orthorhombic Ga1 In1 O2 in Pbca was studied in r²SCAN, where its cell volume V equals 954.2 Å³, its number of formula units Z equals 16 and its volume per atom equals 14.91 Å³. Within r²SCAN, rhombohedral Ba2 O6 Pr1 Sb1 in R-3 is found to have a unit cell volume (hexagonal axes) of 480.3 Å³, a number of atoms in the cell of 30 and a volume per atom of 16.01 Å³.